{"formula": "Li₂BeP₂", "sg": "P4̄2₁m", "xc": "DFT-r2SCAN", "total magnetic moment per atom [μ_B/atom]": 0.00}
{"formula": "Si₂O₃Cl₂", "sg": "P321", "xc": "r2SCAN+rVV10", "total magnetic moment per atom [μ_B/atom]": 0.00}